## Pt3Pb2Se2 (space group #166), start: HSE06
G₀W₀@HSE06 with spin-orbit coupling results
energy margin of the topological classification (G0W0): 0.16 eV